DFT results

Task: estimate the DFT-r2SCAN result for CsZnAlF6 in Imma, no. 74.
Answer: energy above hull 0.0 meV/atom, cohesive energy 4.56 eV/atom and density 4.34 g/cm³